Calculated properties

Formula & Symmetry & System & Theory & Atomic volume [Å³ per atom] \\
\hline
Cu3Bi4BaO12 & Im-3 & - & r2SCAN & 13.6 \\
CdLiCsTe2 & I-4m2 & - & PBEsol & 32.6 \\
Al2Ag2Y & I4/mmm & - & r2SCAN & 19.9 \\
InIr2B & Cmcm & under uniaxial strain of -1% in the [010] direction & PBEsol & 13.6 \\
Ag3Co & Pm-3m & - & PET-OMat-S (machine-learned potential) & 16.4 \\
AlCa11Sb9 & Iba2 & - & r2SCAN+rVV10 & 29.2 \\
Ta2TiGe2 & P4/mbm & - & r2SCAN & 16.3 \\
TaHf3NaC3Se2 & R3m & - & r2SCAN & 15.2 \\